[r2SCAN+rVV10] SnHgCs2S4 (#70): volume of the unit cell = 2129 Å³, number of atoms in the cell = 64
[rigid-ion Morse (force field)] alpha-PbO2-type GeO2 (#60): unit cell volume = 112.2 Å³, number of formula units Z = 4